Computed values

formula	space group	functional	result
Sc₄Rh₂PtSn	R3̄m	r2SCAN meta-GGA	total DOS at the Fermi energy calculated with SOC 0.40 per eV per atom
Hf₄VIr₃	I4/mmm	r2SCAN meta-GGA	total DOS at the Fermi energy calculated with SOC 0.60 per eV per atom; E_coh (SOC) 6.79 eV per atom
HfPtAg	P4/nmm	r2SCAN meta-GGA	total DOS at the Fermi energy calculated with SOC 0.29 per eV per atom
Pd₉Ga₂Sb	P4/mmm	r2SCAN meta-GGA	total DOS at the Fermi energy calculated with SOC 0.64 per eV per atom
In₂Bi₃	P1	r2SCAN+rVV10	total DOS at the Fermi energy calculated with SOC 0.48 per eV per atom
Ni₃Pt₁₂Zn	P4/mmm	r2SCAN meta-GGA	total DOS at the Fermi energy calculated with SOC 1.15 per eV per atom; E_coh (SOC) 4.95 eV per atom
TiAu₉	C2/m	r2SCAN meta-GGA	total DOS at the Fermi energy calculated with SOC 0.43 per eV per atom
Mo2IrB2	P4/mbm	r2SCAN meta-GGA	total DOS at the Fermi energy calculated with SOC 0.38 per eV per atom
Ni₂IrPd	P4/mmm	r2SCAN meta-GGA	total DOS at the Fermi energy calculated with SOC 0.87 per eV per atom
Sr2RhIrSi2	P-4m2	r2SCAN+rVV10	total DOS at the Fermi energy calculated with SOC 0.43 per eV per atom
Na₂Tl₃OsO₆	C2/m	r2SCAN meta-GGA	total DOS at the Fermi energy calculated with SOC 0.21 per eV per atom
Sr₈ZnBi₅	I4̄	r2SCAN+rVV10	total DOS at the Fermi energy calculated with SOC 0.16 per eV per atom
pyrite-type PtSb₂	Pa3̄	r2SCAN meta-GGA	total DOS at the Fermi energy calculated with SOC 0.04 per eV per atom
V₄SbTe₈	F4̄3m	r2SCAN+rVV10	total DOS at the Fermi energy calculated with SOC 0.72 per eV per atom
NbNi2TeSe	Pnma	r2SCAN+rVV10	total DOS at the Fermi energy calculated with SOC 0.60 per eV per atom
Pt₃In₂Si	Cmcm	r2SCAN meta-GGA	total DOS at the Fermi energy calculated with SOC 0.31 per eV per atom
Ba2Pt3RhO12	R-3m	r2SCAN meta-GGA	total DOS at the Fermi energy calculated with SOC 0.44 per eV per atom
cubic double perovskite Ba₂MgReO₆	-	r2SCAN meta-GGA	total DOS at the Fermi energy calculated with SOC 0.33 per eV per atom
Hf₄PtAg	P4/mmm	r2SCAN meta-GGA	total DOS at the Fermi energy calculated with SOC 0.54 per eV per atom
CoPt₄Cu₅	P1̄	r2SCAN meta-GGA	total DOS at the Fermi energy calculated with SOC 0.55 per eV per atom; E_coh (SOC) 4.60 eV per atom
ordered Tl₃Te₁.₅S₀.₅	C2/m	r2SCAN+rVV10	total DOS at the Fermi energy calculated with SOC 0.04 per eV per atom
Cu4Au2Al	Cmmm	r2SCAN meta-GGA	total DOS at the Fermi energy calculated with SOC 0.34 per eV per atom
B2 LuIr	Pm3̄m	r2SCAN meta-GGA	total DOS at the Fermi energy calculated with SOC 0.28 per eV per atom; E_coh (SOC) 6.29 eV per atom
Ag₄Au₃Sn	Immm	r2SCAN meta-GGA	total DOS at the Fermi energy calculated with SOC 0.31 per eV per atom